r2SCAN run on Cu2ZnGeSe4 (I-4) finished: electronic permittivity by r2SCAN = 10.33
r2SCAN run on CsLaIn4I8 (I-4, No. 82) finished: electronic permittivity by r2SCAN = 5.66
r2SCAN run on MgAl2GeN4 (I-42m) finished: electronic permittivity by r2SCAN = 4.49
r2SCAN run on ErOF (erbium oxyfluoride) (R-3m, No. 166) finished: electronic permittivity by r2SCAN = 3.22
r2SCAN run on stannite copper zinc germanium sulfide (I-42m, No. 121) finished: electronic permittivity by r2SCAN = 8.10 [experiment: Cu2ZnGeS4 (phase not stated): electronic permittivity 6.3 (Sellmeier extrapolation to infinite wavelength, spectroscopic ellipsometry)]
r2SCAN run on Bi3InS6 (R3m, No. 160) finished: electronic permittivity by r2SCAN = 10.45
r2SCAN run on Ga24IrB7N32 (P1, No. 1) finished: electronic permittivity by r2SCAN = 5.92
r2SCAN run on LiInS2 (lithium thioindate) (Pna2_1, No. 33) finished: electronic permittivity by r2SCAN = 4.58
r2SCAN run on lanthanum hafnate pyrochlore finished: electronic permittivity by r2SCAN = 4.30
r2SCAN run on CsYSe4 (P4/nbm, No. 125) finished: electronic permittivity by r2SCAN = 6.27
r2SCAN run on Si16C15N (Pm, No. 6) finished: electronic permittivity by r2SCAN = 6.85
r2SCAN run on VBO4 (I-4) finished: electronic permittivity by r2SCAN = 3.43
r2SCAN run on Sb2Te2S (Pnma, No. 62) finished: electronic permittivity by r2SCAN = 21.18
r2SCAN run on Rb3AuGe4 (Pmmn, No. 59) finished: electronic permittivity by r2SCAN = 8.09
r2SCAN run on tetragonal strontium tungstate finished: electronic permittivity by r2SCAN = 3.34
r2SCAN run on scheelite calcium tungstate finished: electronic permittivity by r2SCAN = 3.60 [experiment: electronic permittivity 3.75 (scheelite, along c)]